First-principles data

When cubic Sr2AlNbO6 (Fm-3m) is calculated with AFQMC on cohesion (with the RPA's size correction), the cohesive energy by AFQMC is 6.385 eV per atom and the share of the cohesive energy that comes from correlation is 36 %.
When trigonal MgScZrN3 (P3m1) is calculated with AFQMC on cohesion (with the RPA's size correction), the cohesive energy by AFQMC is 6.12 eV per atom and the share of the cohesive energy that comes from correlation is 40 %.
We ran AFQMC on cohesion (with the RPA's size correction) on trigonal K3Li3P2 (P3m1) and found that its cohesive energy by AFQMC is 2.27 eV per atom and its share of the cohesive energy that comes from correlation is 48 %.